Computed values

Al0.6875Ga0.3125N/AlN on Al0.47Ga0.53N(10−10) | HSE06+SOC (remark: this method failed a lab check: barrier for holes) | ΔEv (Al0.6875Ga0.3125N relative to AlN): 0.366 eV
junction between PbSnO3 and La0.5Y0.5ScO3 on a (001) NdScO3 substrate | a dielectric-dependent hybrid+SOC | ΔEv (PbSnO3 relative to La0.5Y0.5ScO3): 0.593 eV | theoretical band gap Eg of PbSnO3: 3.064 eV | theoretical band gap Eg of La0.5Y0.5ScO3: 6.266 eV
junction between MgZnO (25% Mg) and ZnO on a (0001) Mg0.25Zn0.75O substrate | HSE06+SOC (remark: this method failed a lab check: barrier for holes) | ΔEv (Mg0.25Zn0.75O relative to ZnO): -0.203 eV
junction between β-Al0.75In0.25GaO3 and β-AlGaO3 on a (010) β-Al0.75In0.25GaO3 substrate | a dielectric-dependent hybrid+SOC (remark: this method failed a lab check: barrier for holes) | ΔEv (β-Al0.75In0.25GaO3 relative to β-AlGaO3): 0.024 eV
β-Al0.75Ga1.25O3/β-Al1.5In0.25Ga0.25O3 on β-Ga2O3(−201) | a dielectric-dependent hybrid+SOC (remark: this method failed a lab check: barrier for holes) | ΔEv (β-Al0.75Ga1.25O3 relative to β-Al1.5In0.25Ga0.25O3): 0.078 eV
AlN/Al0.3125Ga0.6875N on GaN(0001) | HSE06+SOC (remark: this method failed a lab check: barrier for holes) | ΔEv (AlN relative to Al0.3125Ga0.6875N): -0.276 eV
junction between AlN and GaN on a (0001) GaN substrate | HSE06+SOC (remark: this method failed a lab check: barrier for holes) | ΔEv (AlN relative to GaN): -0.487 eV; vs experiment: the interface of AlN with GaN (wurtzite): valence band offset 0.6 eV (GaN's edge is the higher, film, GaN grown on AlN, c-plane sapphire substrate, XPS)
junction between In0.1875Al0.6875Ga0.125N and AlGaN (31.25% Al) on a (0001) GaN substrate | HSE06+SOC (remark: this method failed a lab check: barrier for holes) | ΔEv (In0.1875Al0.6875Ga0.125N relative to Al0.3125Ga0.6875N): -0.103 eV
LaGaO3/AgTa0.5Nb0.5O3 on GdScO3(001) | a dielectric-dependent hybrid+SOC | ΔEv (LaGaO3 relative to AgTa0.5Nb0.5O3): -0.732 eV | theoretical band gap Eg of LaGaO3: 5.56 eV | theoretical band gap Eg of AgTa0.5Nb0.5O3: 2.72 eV
junction between GaPSb (68.75% Sb) and Si0.09375Ge0.78125Sn0.125 on a (110) In0.45Ga0.55As substrate | HSE06+SOC | ΔEv (GaP0.3125Sb0.6875 relative to Si0.09375Ge0.78125Sn0.125): -0.183 eV | theoretical band gap Eg of GaP0.3125Sb0.6875: 0.932 eV | theoretical band gap Eg of Si0.09375Ge0.78125Sn0.125: 0.158 eV
junction between KTaO3 and CaHfO3 on a (001) CaHfO3 substrate | a dielectric-dependent hybrid+SOC | ΔEv (KTaO3 relative to CaHfO3): 0.258 eV | theoretical band gap Eg of KTaO3: 3.776 eV | theoretical band gap Eg of CaHfO3: 6.698 eV
junction between BaSnO3 and Sr0.5Ca0.5Zr0.75Hf0.25O3 on a (001) BaSnO3 substrate | a dielectric-dependent hybrid+SOC | ΔEv (BaSnO3 relative to Sr0.5Ca0.5Zr0.75Hf0.25O3): -0.034 eV | theoretical band gap Eg of BaSnO3: 3.031 eV | theoretical band gap Eg of Sr0.5Ca0.5Zr0.75Hf0.25O3: 6.009 eV
junction between CdSSe (6.25% Se) and InAlAs (25% In) on a (110) MgS0.8125Te0.1875 substrate | HSE06+SOC | ΔEv (CdS0.9375Se0.0625 relative to In0.25Al0.75As): -1.107 eV | theoretical band gap Eg of CdS0.9375Se0.0625: 2.024 eV | theoretical band gap Eg of In0.25Al0.75As: 1.936 eV
junction between InAsSb (56.25% Sb) and InAs0.125P0.5625Sb0.3125 on a (001) GaSb substrate | HSE06+SOC (remark: a layer has next to no gap) | ΔEv (InAs0.4375Sb0.5625 relative to InAs0.125P0.5625Sb0.3125): 0.424 eV | theoretical band gap Eg of InAs0.4375Sb0.5625: 0.0167 eV
junction between CdMgTe (31.25% Cd) and InAlSb (81.25% In) on a (110) Cd0.3125Mg0.6875Te substrate | HSE06+SOC | ΔEv (Cd0.3125Mg0.6875Te relative to In0.8125Al0.1875Sb): -1.19 eV | theoretical band gap Eg of Cd0.3125Mg0.6875Te: 2.36 eV | theoretical band gap Eg of In0.8125Al0.1875Sb: 0.382 eV
junction between AlSb and ZnMgTe (93.75% Zn) on a (110) AlSb substrate | HSE06+SOC | ΔEv (AlSb relative to Zn0.9375Mg0.0625Te): 0.456 eV | theoretical band gap Eg of AlSb: 1.54 eV | theoretical band gap Eg of Zn0.9375Mg0.0625Te: 1.89 eV
junction between InP and Zn0.875Mg0.125S0.3125Te0.6875 on a (110) InP substrate | HSE06+SOC | ΔEv (InP relative to Zn0.875Mg0.125S0.3125Te0.6875): -0.131 eV | theoretical band gap Eg of InP: 1.38 eV | theoretical band gap Eg of Zn0.875Mg0.125S0.3125Te0.6875: 1.83 eV
AgTaO3/SrGeO3 on SrTiO3(001) | a dielectric-dependent hybrid+SOC | ΔEv (AgTaO3 relative to SrGeO3): 0.414 eV | theoretical band gap Eg of AgTaO3: 3.285 eV | theoretical band gap Eg of SrGeO3: 2.206 eV
Al0.125Ga0.875As/ZnS0.5625Te0.4375 on GaAs(110) | HSE06+SOC | ΔEv (Al0.125Ga0.875As relative to ZnS0.5625Te0.4375): 0.493 eV | theoretical band gap Eg of Al0.125Ga0.875As: 1.441 eV | theoretical band gap Eg of ZnS0.5625Te0.4375: 2.202 eV
junction between Ba0.5Sr0.5ZrO3 and Ba0.5Pb0.5TiO3 on a (001) Ba0.5Ca0.5HfO3 substrate | a dielectric-dependent hybrid+SOC | ΔEv (Ba0.5Sr0.5ZrO3 relative to Ba0.5Pb0.5TiO3): -1.143 eV | theoretical band gap Eg of Ba0.5Sr0.5ZrO3: 5.555 eV | theoretical band gap Eg of Ba0.5Pb0.5TiO3: 2.660 eV
In0.4375Ga0.5625P0.3125Sb0.6875/InP on InP(001) | HSE06+SOC | ΔEv (In0.4375Ga0.5625P0.3125Sb0.6875 relative to InP): 1.100 eV | theoretical band gap Eg of InP: 1.384 eV
junction between PbHf0.25Sn0.75O3 and BaTi0.25Ge0.75O3 on a (001) GdScO3 substrate | a dielectric-dependent hybrid+SOC | ΔEv (PbHf0.25Sn0.75O3 relative to BaTi0.25Ge0.75O3): 0.536 eV | theoretical band gap Eg of PbHf0.25Sn0.75O3: 3.287 eV | theoretical band gap Eg of BaTi0.25Ge0.75O3: 3.167 eV
junction between LaScO3 and YScO3 on a (001) LaScO3 substrate | a dielectric-dependent hybrid+SOC | ΔEv (LaScO3 relative to YScO3): -0.107 eV | theoretical band gap Eg of LaScO3: 6.17 eV | theoretical band gap Eg of YScO3: 6.28 eV
junction between SrZr0.25Hf0.75O3 and PbHf0.25Ti0.75O3 on a (001) PbHf0.25Ti0.75O3 substrate | a dielectric-dependent hybrid+SOC | ΔEv (SrZr0.25Hf0.75O3 relative to PbHf0.25Ti0.75O3): -1.38 eV | theoretical band gap Eg of SrZr0.25Hf0.75O3: 6.16 eV | theoretical band gap Eg of PbHf0.25Ti0.75O3: 2.51 eV
junction between β-Al0.5In0.25Ga1.25O3 and β-(Al0.25Ga0.75)2O3 on a (010) β-Ga2O3 substrate | a dielectric-dependent hybrid+SOC (remark: this method failed a lab check: barrier for holes) | ΔEv (β-Al0.5In0.25Ga1.25O3 relative to β-(Al0.25Ga0.75)2O3): 0.0342 eV
Ge/In0.25Al0.75As0.375P0.625 on Ge(110) | HSE06+SOC | ΔEv (Ge relative to In0.25Al0.75As0.375P0.625): 1.283 eV | theoretical band gap Eg of Ge: 0.716 eV | theoretical band gap Eg of In0.25Al0.75As0.375P0.625: 2.006 eV
PbHfO3/LaScO3 on PbHfO3(001) | a dielectric-dependent hybrid+SOC | ΔEv (PbHfO3 relative to LaScO3): 0.811 eV | theoretical band gap Eg of PbHfO3: 3.484 eV | theoretical band gap Eg of LaScO3: 6.088 eV
junction between BaSnO3 and Ba0.5Pb0.5SnO3 on a (001) BaSnO3 substrate | a dielectric-dependent hybrid+SOC | ΔEv (BaSnO3 relative to Ba0.5Pb0.5SnO3): -0.355 eV | theoretical band gap Eg of BaSnO3: 3.03 eV | theoretical band gap Eg of Ba0.5Pb0.5SnO3: 2.96 eV
Sr0.5Ca0.5TiO3/LaAlO3 on BiAlO3(001) | a dielectric-dependent hybrid+SOC | ΔEv (Sr0.5Ca0.5TiO3 relative to LaAlO3): 0.185 eV | theoretical band gap Eg of Sr0.5Ca0.5TiO3: 3.692 eV | theoretical band gap Eg of LaAlO3: 5.620 eV
PbZr0.25Ti0.75O3/KNbO3 on GdScO3(001) | a dielectric-dependent hybrid+SOC | ΔEv (PbZr0.25Ti0.75O3 relative to KNbO3): 0.889 eV | theoretical band gap Eg of PbZr0.25Ti0.75O3: 2.486 eV | theoretical band gap Eg of KNbO3: 2.932 eV
AlAs/In0.375Al0.4375Ga0.1875P on GaAs(001) | HSE06+SOC | ΔEv (AlAs relative to In0.375Al0.4375Ga0.1875P): 0.139 eV | theoretical band gap Eg of AlAs: 1.971 eV | theoretical band gap Eg of In0.375Al0.4375Ga0.1875P: 2.107 eV
junction between SrHf0.5Sn0.5O3 and PbZr0.25Ti0.75O3 on a (001) PbZr0.25Ti0.75O3 substrate | a dielectric-dependent hybrid+SOC | ΔEv (SrHf0.5Sn0.5O3 relative to PbZr0.25Ti0.75O3): -1.674 eV | theoretical band gap Eg of SrHf0.5Sn0.5O3: 6.925 eV | theoretical band gap Eg of PbZr0.25Ti0.75O3: 2.483 eV